Calculated properties

Formula; Symmetry; Case; Theory; Remark; Result
Al2Ag; P4/nmm, no. 129; -; r²SCAN; -; D(E_F) 0.28 per eV per atom
Al2CuIr2VTi2; P-4m2, no. 115; -; r2SCAN with spin–orbit coupling; -; "m_L(Cu) with spins along the c direction 0.005 μ_B; orbital contribution to the Cu magnetic moment with spins oriented along the a axis 0.006 μ_B"
Rb2Cu(H2P2O7)2·2H2O; P-1, no. 2; neutral P vacancy, under P-rich conditions, 2i site with fractional coordinates 0.25, 0.69, 0.76; r²SCAN; -; "formation energy before geometry optimization 15.95 eV; Δμ_tot -1 μ_B"
AgGaTe2 (silver gallium ditelluride); Pna21, no. 33; temperature: 900, bands: hse06, carriers: electrons, doping: 19; phonons at Γ and the response to a field (r2SCAN); -; "static dielectric constant used in AMSET 11.5; effective energy of the polar optical phonons 21 meV"
Sr3Ir4Ge4; I-43m; -; r²SCAN; -; "CIELAB lightness L* 70; CIELAB red-green coordinate a* -5; b* 7; chroma C* 8"
CoSrOSe; P63mc, no. 186; -; r²SCAN; -; formation energy per atom -1.76 eV/atom
Ga3Zr5S; P63/mcm, no. 193; -; r²SCAN; -; "d_NN(Zr–S) 2.57 Å; d_NN(Zr–Ga) 2.85 Å"
beta-AlGaO3; -; Al vacancy; r2SCAN with HSE06 band edges; -; "unpaired-spin count for q = -2 1; unpaired-spin count for q = -3 0.00"
Cr4MoV5; P4/mmm, no. 123; -; r²SCAN; -; magnetic moment 0.00 μ_B/atom
VP2O7; C2/c, no. 15; -; r2SCAN+U; -; "shear modulus G 39.0 GPa; Young modulus 84.0 GPa; Poisson ratio 0.08; crystallographic density D_x 3.09 g/cc; hydrostatic bulk modulus 28.5 GPa; A_U 0.91"
VAg3Se3S; R3m, no. 160; native S interstitial, defect formation energy minimized over growth conditions; r2SCAN+rVV10 with HSE06 band edges; -; formation energy at the VBM for charge state -2 4.54 eV
CaRhTeO6; P312; -; r²SCAN; -; atomic volume 13.0 A^3/atom
V2Cu2BaO8; I-42d, no. 122; T = 600 K; r²SCAN; -; "lattice thermal conductivity κ_L 1.3 W m-1 K-1; κ_L (isotopically pure) 1.3 W m-1 K-1; lattice contribution to the thermal conductivity with 100 nm grains 1.2 W m-1 K-1; lattice thermal diffusivity α_L 0.43 mm²/s; C_V 2.97 MJ/(m³ K); specific-heat-weighted anharmonic phonon linewidth in percent of frequency 5.4"
Rb6O2Se; P31m, no. 157; -; r2SCAN+rVV10; -; "phonon cutoff frequency 315 cm⁻¹; highest LO phonon frequency at Γ 308 cm⁻¹; average phonon wavenumber 116 cm⁻¹; Debye temperature from the first moment of the phonon density of states 222 K; max. phononic bandgap width 28 cm⁻¹; zero-point energy 21.5 meV atom⁻¹"
amorphous Si53Al47 oxide; -; -; r²SCAN; a learned potential made the glass; theoretical band gap including tail states 4.622 eV
KH4F5; I41/a, no. 88; Na replacing K, defect formation energy minimized over growth conditions; r2SCAN with HSE06 band edges; -; defect formation energy E^f for a mid-gap Fermi level 0.00 eV
CuNi4La; Cmmm, no. 65; -; r²SCAN; -; magnetic moment 0.10 μ_B/atom
C16H14I2N2; P21/c, no. 14; -; r2SCAN+rVV10; -; atomic volume 11.6 A^3/atom
TiBa3O5; I4/mcm, no. 140; -; HSE; -; "theoretical direct gap E_g^dir 4.17 eV; theoretical band gap in the presence of spin-orbit coupling 4.14 eV"
half-Heusler SnPdZr; -; T = 600 K; r²SCAN; -; "ω at 50% κ_ph accumulation (100 nm grains) 88 cm⁻¹; ω at 90% κ_ph accumulation (100 nm grains) 160 cm⁻¹"
type-I clathrate Au3Ba4Ge20; -; -; r2SCANh; -; formation energy per atom -0.36 eV/atom
Al2InP2As; I-4m2, no. 119; -; SG4; -; "v_t (polycrystal) 3.167 km/s; Debye temperature from elastic wave velocities 371.9 K"
OsCs2O2F4; C2/m, no. 12; uniaxially strained by +2.4% along [001], zero transverse strain; r²SCAN; -; "⟨d_NN⟩ 2.159 Å; minimum first-shell coordination distance d_min of O 1.737 Å; longest O–X distance (X = first-shell neighbor) 1.737 Å"
Ni0.875Zn0.125TiO3; R-3, no. 148; randomly substituted solid solution; r2SCAN+U; -; "crystallographic density D_x 5.09 g/cc; V/V_Vegard − 1 0.0 %"
In6TeO12; R-3, no. 148; Te antisite on the In site; HSE; -; "(3+/+) transition level above the valence band 1.76 eV; (3+/+) transition level below the conduction band 1.11 eV"
BaRuAs; P4/nmm; -; PET-OMat-S (machine-learned potential); -; atomic volume 29.6 A^3/atom
Ga2TeS2; I41md, no. 109; Ga vacancy; HSE; further charges may be stable; "(+/-) transition level above the valence band 0.79 eV; (+/-) transition level below the conduction band 2.23 eV; (-/3-) transition level above the valence band 2.22 eV; (-/3-) transition level below the conduction band 0.79 eV"
Sn2O3 (ditin trioxide); C2/m, no. 12; freestanding sheet, 1-layer; r2SCAN+D3(BJ); doubtful; average electron effective mass 0.83 mₑ
AlRuSrO6; P312, no. 149; (11-20) surface plane, 5.0 Å thin film; GGA-PBEsol; -; largest local magnetic moment (spin contribution) 0.356 μ_B
Yb4Ge3Si; Pmm2; -; r²SCAN; -; "Si-site V_zz -3.79 ×10²¹ V/m²; asymmetry parameter of the electric field gradient at Si 0.70"
TmOsB4; Pbam; -; r²SCAN; -; "optical reflectivity R at 450 nm 41 %; optical reflectivity R at 550 nm 39 %; optical reflectivity R at 633 nm 38 %; optical reflectivity R at 650 nm 38 %"
AuRbCsP; Ama2, no. 40; -; MS-B86bl; doubtful: it includes the strain energy of another functional's geometry; formation energy per atom -0.43 eV/atom